First-principles data

We ran r²SCAN with HSE06 band edges on a Zr substitutional on Sc (Zr_Sc) in KScO2 (#166) (remark: further charges may be stable) and found that its ZPL energy for hole capture by the 0 charge state is 4.69 eV, its E_rel (h⁺ capture at q = 0) is 0.90 eV, its average phonon energy ⟨ħω⟩ for hole trapping at a defect of charge 0 is 68 meV, its lower limit of the Huang-Rhys parameter for hole capture at q = 0 is 13.2, its classical activation barrier to radiationless hole capture at a centre of charge 0 is 4.00 eV and its emission maximum assuming radiative hole capture by a center of charge 0 is 3.79 eV. We ran r²SCAN+rVV10 with HSE06 band edges on an O substitutional on P (O_P) in In7GaP8 (#216) (site 16e at 0.88 0.88 0.88) and found that its ZPL energy for hole capture by the 0 charge state is 1.13 eV, its E_rel (h⁺ capture at q = 0) is 0.13 eV, its average phonon energy ⟨ħω⟩ for hole trapping at a defect of charge 0 is 29 meV, its lower limit of the Huang-Rhys parameter for hole capture at q = 0 is 4.5, its classical activation barrier to radiationless hole capture at a centre of charge 0 is 1.95 eV and its emission maximum assuming radiative hole capture by a center of charge 0 is 1.00 eV. We ran r²SCAN with HSE06 band edges on a La substitutional on Sr (La_Sr) in Sr(NO3)2 (#205) (remark: further charges may be stable) and found that its ZPL energy for hole capture by the -1 charge state is 4.42 eV, its E_rel (h⁺ capture at q = -1) is 2.41 eV, its average phonon energy ⟨ħω⟩ for hole trapping at a defect of charge -1 is 46 meV, its classical activation barrier to radiationless hole capture at a centre of charge -1 is 0.42 eV, its emission maximum assuming radiative hole capture by a center of charge -1 is 2.02 eV and its luminescence band width at 300 K for capture of a hole by the defect with charge -1 is 0.93 eV. When a Ge self-interstitial (Ge_i) in Sr3GeO5 (#130) is calculated with r²SCAN with HSE06 band edges (remark: further charges may be stable), the ZPL energy for hole capture by the 0 charge state is 2.68 eV, the E_rel (h⁺ capture at q = 0) is 1.51 eV, the average phonon energy ⟨ħω⟩ for hole trapping at a defect of charge 0 is 40 meV, the emission maximum assuming radiative hole capture by a center of charge 0 is 1.17 eV and the luminescence band width at 300 K for capture of a hole by the defect with charge 0 is 0.72 eV. We ran r²SCAN with HSE06 band edges on a Sb-on-La antisite (Sb_La) in Ba2LaSbO6 (#148) and found that its E_ZPL (electron capture, initial charge +1) is 3.38 eV, its relaxation energy for electron capture in charge state +1 is 0.94 eV, its average vibrational quantum for electron capture by a centre of charge +1 is 63 meV, its Huang–Rhys factor S (lower bound, electron capture, q = +1) is 14.9, its classical barrier for nonradiative electron capture in the +1 charge state is 1.58 eV and its PL peak position for radiative electron capture by the +1 charge state is 2.44 eV. When a Mg substitutional on Y (Mg_Y) in moskvinite KNa2YSi6O15 is calculated with r²SCAN with HSE06 band edges (remark: further charges may be stable), the E_ZPL (electron capture, initial charge 0) is 4.51 eV, the relaxation energy for electron capture in charge state 0 is 1.75 eV, the average vibrational quantum for electron capture by a centre of charge 0 is 78 meV, the classical barrier for nonradiative electron capture in the 0 charge state is 1.09 eV, the PL peak position for radiative electron capture by the 0 charge state is 2.76 eV and the PL FWHM (300 K, electron capture, initial charge 0) is 0.91 eV. When a Cr substitutional on Al (Cr_Al) in Ba2CaAl2As4 (#12) is calculated with r²SCAN+rVV10 with HSE06 band edges, the ZPL energy for hole capture by the -1 charge state is 0.47 eV, the E_rel (h⁺ capture at q = -1) is 0.17 eV, the average phonon energy ⟨ħω⟩ for hole trapping at a defect of charge -1 is 20 meV, the lower limit of the Huang-Rhys parameter for hole capture at q = -1 is 8.4, the classical activation barrier to radiationless hole capture at a centre of charge -1 is 0.13 eV and the emission maximum assuming radiative hole capture by a center of charge -1 is 0.30 eV. We ran r²SCAN with HSE06 band edges on a F substitutional on O (F_O) in MgTa2O6 (#60) (site 8d at 0.08 0.12 0.59) and found that its ZPL energy for hole capture by the 0 charge state is 4.35 eV, its E_rel (h⁺ capture at q = 0) is 1.09 eV, its average phonon energy ⟨ħω⟩ for hole trapping at a defect of charge 0 is 74 meV, its lower limit of the Huang-Rhys parameter for hole capture at q = 0 is 14.7, its classical activation barrier to radiationless hole capture at a centre of charge 0 is 2.42 eV and its emission maximum assuming radiative hole capture by a center of charge 0 is 3.25 eV. We ran r²SCAN with HSE06 band edges on a P vacancy (V_P) in GaAl2P3 (#9) (site 4a at 0.37 0.42 0.13) (remark: further charges may be stable) and found that its ZPL energy for hole capture by the 0 charge state is 1.43 eV, its E_rel (h⁺ capture at q = 0) is 0.52 eV, its average phonon energy ⟨ħω⟩ for hole trapping at a defect of charge 0 is 22 meV, its lower limit of the Huang-Rhys parameter for hole capture at q = 0 is 23.0, its classical activation barrier to radiationless hole capture at a centre of charge 0 is 0.41 eV and its emission maximum assuming radiative hole capture by a center of charge 0 is 0.92 eV. We ran r²SCAN with HSE06 band edges on a Sm substitutional on Ca (Sm_Ca) in Ca3WO6 (#148) (remark: further charges may be stable) and found that its ZPL energy for hole capture by the 0 charge state is 3.76 eV, its E_rel (h⁺ capture at q = 0) is 0.93 eV, its average phonon energy ⟨ħω⟩ for hole trapping at a defect of charge 0 is 82 meV, its lower limit of the Huang-Rhys parameter for hole capture at q = 0 is 11.3, its classical activation barrier to radiationless hole capture at a centre of charge 0 is 2.16 eV and its emission maximum assuming radiative hole capture by a center of charge 0 is 2.83 eV. When a Cd vacancy (V_Cd) in MgHgCd2S4 (#121) is calculated with r²SCAN+rVV10 with HSE06 band edges, the ZPL energy for hole capture by the +1 charge state is 1.13 eV and the E_rel (h⁺ capture at q = +1) is 1.56 eV. When Al on Sn's site in Sn(SeO3)2 (P21/c) is calculated with r²SCAN with HSE06 band edges (remark: further charges may be stable), the E_ZPL (electron capture, initial charge 0) is 3.75 eV, the relaxation energy for electron capture in charge state 0 is 1.03 eV, the average vibrational quantum for electron capture by a centre of charge 0 is 69 meV, the Huang–Rhys factor S (lower bound, electron capture, q = 0) is 14.8, the classical barrier for nonradiative electron capture in the 0 charge state is 1.81 eV and the PL peak position for radiative electron capture by the 0 charge state is 2.72 eV. When an O vacancy (V_O) in LuBiO3 (#15) (site 8f at 0.15 0.04 0.83) is calculated with r²SCAN with HSE06 band edges (remark: further charges may be stable), the ZPL energy for hole capture by the 0 charge state is 2.78 eV, the E_rel (h⁺ capture at q = 0) is 0.98 eV, the average phonon energy ⟨ħω⟩ for hole trapping at a defect of charge 0 is 35 meV, the lower limit of the Huang-Rhys parameter for hole capture at q = 0 is 28.0, the classical activation barrier to radiationless hole capture at a centre of charge 0 is 0.82 eV and the emission maximum assuming radiative hole capture by a center of charge 0 is 1.80 eV. When a Ni substitutional on In (Ni_In) in CaIn2O4 (#227) is calculated with r²SCAN with HSE06 band edges, the ZPL energy for hole capture by the 0 charge state is 1.84 eV, the E_rel (h⁺ capture at q = 0) is 0.97 eV, the average phonon energy ⟨ħω⟩ for hole trapping at a defect of charge 0 is 48 meV, the lower limit of the Huang-Rhys parameter for hole capture at q = 0 is 20.1, the classical activation barrier to radiationless hole capture at a centre of charge 0 is 0.20 eV and the emission maximum assuming radiative hole capture by a center of charge 0 is 0.87 eV. When a Ge vacancy (V_Ge) in MgGa2GeN4 (#121) is calculated with r²SCAN with HSE06 band edges (remark: further charges may be stable), the ZPL energy for hole capture by the 0 charge state is 2.00 eV, the E_rel (h⁺ capture at q = 0) is 0.69 eV, the average phonon energy ⟨ħω⟩ for hole trapping at a defect of charge 0 is 59 meV, the lower limit of the Huang-Rhys parameter for hole capture at q = 0 is 11.6, the classical activation barrier to radiationless hole capture at a centre of charge 0 is 0.63 eV and the emission maximum assuming radiative hole capture by a center of charge 0 is 1.32 eV. When Sc on Mg's site in MgTe (F-43m) is calculated with r²SCAN+rVV10 with HSE06 band edges, the ZPL energy for hole capture by the 0 charge state is 2.46 eV, the E_rel (h⁺ capture at q = 0) is 0.30 eV, the average phonon energy ⟨ħω⟩ for hole trapping at a defect of charge 0 is 25 meV, the lower limit of the Huang-Rhys parameter for hole capture at q = 0 is 12.1, the classical activation barrier to radiationless hole capture at a centre of charge 0 is 3.83 eV and the emission maximum assuming radiative hole capture by a center of charge 0 is 2.16 eV. When a Nb substitutional on C (Nb_C) in 4H-SiC (site 2a at 0 0 0.19) is calculated with HSE06, the E_ZPL (electron capture, initial charge +2) is 1.70 eV. When a Te substitutional on Sb (Te_Sb) in stibnite-type BiSbSe3 is calculated with r²SCAN+rVV10 with HSE06 band edges, the ZPL energy for hole capture by the -1 charge state is 0.97 eV, the E_rel (h⁺ capture at q = -1) is 0.31 eV, the average phonon energy ⟨ħω⟩ for hole trapping at a defect of charge -1 is 11 meV, the lower limit of the Huang-Rhys parameter for hole capture at q = -1 is 29.2, the classical activation barrier to radiationless hole capture at a centre of charge -1 is 0.35 eV and the emission maximum assuming radiative hole capture by a center of charge -1 is 0.66 eV. We ran r²SCAN with HSE06 band edges on B on Si's site in moganite (SiO2) (C2/c) (site 8f at 0.17 0.25 0.15) (remark: further charges may be stable) and found that its E_ZPL (electron capture, initial charge 0) is 4.85 eV, its relaxation energy for electron capture in charge state 0 is 1.54 eV, its average vibrational quantum for electron capture by a centre of charge 0 is 102 meV, its Huang–Rhys factor S (lower bound, electron capture, q = 0) is 15.1, its classical barrier for nonradiative electron capture in the 0 charge state is 1.79 eV and its PL peak position for radiative electron capture by the 0 charge state is 3.32 eV. We ran r²SCAN with HSE06 band edges on an O self-interstitial (O_i) in Lu3Ga5O12 garnet and found that its ZPL energy for hole capture by the -2 charge state is 3.18 eV, its E_rel (h⁺ capture at q = -2) is 1.43 eV, its average phonon energy ⟨ħω⟩ for hole trapping at a defect of charge -2 is 34 meV, its lower limit of the Huang-Rhys parameter for hole capture at q = -2 is 41.9, its classical activation barrier to radiationless hole capture at a centre of charge -2 is 0.54 eV and its emission maximum assuming radiative hole capture by a center of charge -2 is 1.75 eV. We ran r²SCAN with HSE06 band edges on a C substitutional on O (C_O) in V2Te2O9 (#14) (site 4e at 0.19 0.64 0.95) (remark: further charges may be stable) and found that its ZPL energy for hole capture by the +3 charge state is 2.31 eV and its E_rel (h⁺ capture at q = +3) is 1.77 eV. When an O vacancy (V_O) in tetragonal Sr2MgMoO6 (site 8h at 0.22 0.29 0) is calculated with r²SCAN with HSE06 band edges (remark: further charges may be stable), the ZPL energy for hole capture by the +1 charge state is 2.56 eV, the E_rel (h⁺ capture at q = +1) is 0.82 eV, the average phonon energy ⟨ħω⟩ for hole trapping at a defect of charge +1 is 78 meV, the lower limit of the Huang-Rhys parameter for hole capture at q = +1 is 10.5, the classical activation barrier to radiationless hole capture at a centre of charge +1 is 0.92 eV and the emission maximum assuming radiative hole capture by a center of charge +1 is 1.74 eV. We ran r²SCAN with HSE06 band edges on a N substitutional on S (N_S) in CuAlS2 (#115) (remark: further charges may be stable) and found that its E_ZPL (electron capture, initial charge 0) is 1.93 eV, its relaxation energy for electron capture in charge state 0 is 0.18 eV, its average vibrational quantum for electron capture by a centre of charge 0 is 56 meV, its Huang–Rhys factor S (lower bound, electron capture, q = 0) is 3.2, its classical barrier for nonradiative electron capture in the 0 charge state is 4.29 eV and its PL peak position for radiative electron capture by the 0 charge state is 1.75 eV. When a Ho substitutional on Ca (Ho_Ca) in Sr6CaHf(BO3)6 (#148) is calculated with r²SCAN with HSE06 band edges, the ZPL energy for hole capture by the 0 charge state is 5.14 eV, the E_rel (h⁺ capture at q = 0) is 1.35 eV, the average phonon energy ⟨ħω⟩ for hole trapping at a defect of charge 0 is 78 meV, the lower limit of the Huang-Rhys parameter for hole capture at q = 0 is 17.2, the classical activation barrier to radiationless hole capture at a centre of charge 0 is 2.66 eV and the emission maximum assuming radiative hole capture by a center of charge 0 is 3.79 eV. When Li on Ca's site in orthorhombic CaZrO3 (Pnma) is calculated with r²SCAN with HSE06 band edges, the E_ZPL (electron capture, initial charge 0) is 4.69 eV, the relaxation energy for electron capture in charge state 0 is 1.23 eV, the average vibrational quantum for electron capture by a centre of charge 0 is 51 meV, the Huang–Rhys factor S (lower bound, electron capture, q = 0) is 24.1, the classical barrier for nonradiative electron capture in the 0 charge state is 2.42 eV and the PL peak position for radiative electron capture by the 0 charge state is 3.46 eV. We ran r²SCAN+rVV10 with HSE06 band edges on interstitial H in CsGaSe3 (P21/c) and found that its E_ZPL (electron capture, initial charge 0) is 1.62 eV, its relaxation energy for electron capture in charge state 0 is 0.93 eV, its average vibrational quantum for electron capture by a centre of charge 0 is 46 meV, its classical barrier for nonradiative electron capture in the 0 charge state is 0.13 eV, its PL peak position for radiative electron capture by the 0 charge state is 0.69 eV and its PL FWHM (300 K, electron capture, initial charge 0) is 0.58 eV. When a K substitutional on Ba (K_Ba) in BaHf(PO4)2 (#12) is calculated with r²SCAN with HSE06 band edges (remark: further charges may be stable), the E_ZPL (electron capture, initial charge 0) is 5.15 eV, the relaxation energy for electron capture in charge state 0 is 1.57 eV, the average vibrational quantum for electron capture by a centre of charge 0 is 83 meV, the classical barrier for nonradiative electron capture in the 0 charge state is 2.05 eV, the PL peak position for radiative electron capture by the 0 charge state is 3.59 eV and the PL FWHM (300 K, electron capture, initial charge 0) is 0.89 eV. We ran r²SCAN with HSE06 band edges on a Se substitutional on S (Se_S) in Bi3In4S10 (#2) (site 2i at 0.37 0.52 0.9) and found that its ZPL energy for hole capture by the +1 charge state is 0.91 eV, its E_rel (h⁺ capture at q = +1) is 0.42 eV, its average phonon energy ⟨ħω⟩ for hole trapping at a defect of charge +1 is 14 meV, its lower limit of the Huang-Rhys parameter for hole capture at q = +1 is 30.6, its classical activation barrier to radiationless hole capture at a centre of charge +1 is 0.14 eV and its emission maximum assuming radiative hole capture by a center of charge +1 is 0.49 eV. When a P substitutional on Si (P_Si) in Cu2MgSiTeSe3 (#8) is calculated with r²SCAN with HSE06 band edges, the ZPL energy for hole capture by the 0 charge state is 0.92 eV, the E_rel (h⁺ capture at q = 0) is 0.17 eV, the average phonon energy ⟨ħω⟩ for hole trapping at a defect of charge 0 is 21 meV, the lower limit of the Huang-Rhys parameter for hole capture at q = 0 is 8.3, the classical activation barrier to radiationless hole capture at a centre of charge 0 is 0.80 eV and the emission maximum assuming radiative hole capture by a center of charge 0 is 0.74 eV. We ran r²SCAN with HSE06 band edges on O vacancy in BaTeO3 (P21/m) (site 2e at 0.85 0.25 0.89) and found that its ZPL energy for hole capture by the +1 charge state is 2.09 eV, its E_rel (h⁺ capture at q = +1) is 2.00 eV, its average phonon energy ⟨ħω⟩ for hole trapping at a defect of charge +1 is 23 meV, its lower limit of the Huang-Rhys parameter for hole capture at q = +1 is 88.6 and its classical activation barrier to radiationless hole capture at a centre of charge +1 is 0.00 eV. When a Te vacancy (V_Te) in MgCdTe2 (#26) (site 2a at 0 0.16 0.63) is calculated with r²SCAN+rVV10 with HSE06 band edges (remark: further charges may be stable), the ZPL energy for hole capture by the +1 charge state is 1.40 eV, the average phonon energy ⟨ħω⟩ for hole trapping at a defect of charge +1 is 12 meV and the classical activation barrier to radiationless hole capture at a centre of charge +1 is 0.03 eV. When a Li substitutional on Zn (Li_Zn) in beta-Zn2P2O7 is calculated with r²SCAN with HSE06 band edges (remark: further charges may be stable), the E_ZPL (electron capture, initial charge 0) is 4.69 eV, the relaxation energy for electron capture in charge state 0 is 1.68 eV, the average vibrational quantum for electron capture by a centre of charge 0 is 81 meV, the classical barrier for nonradiative electron capture in the 0 charge state is 1.35 eV, the PL peak position for radiative electron capture by the 0 charge state is 3.01 eV and the PL FWHM (300 K, electron capture, initial charge 0) is 0.91 eV.